First-principles data

Li2CuAs (P63/mmc), electrons
functional: HSE06 + SOC
Seebeck coefficient at 600 K and a carrier concentration of 1e+18 cm⁻³: 42 μV/K
Seebeck coefficient at 600 K and a carrier concentration of 1e+19 cm⁻³: 41 μV/K
Seebeck coefficient at 600 K and a carrier concentration of 1e+20 cm⁻³: 28 μV/K
Seebeck coefficient at 600 K and a carrier concentration of 1e+21 cm⁻³: -24 μV/K